First-principles data

cubic NiB [No. 198] / r2SCAN / modulus of rigidity: 107 GPa / E-modulus: 282 GPa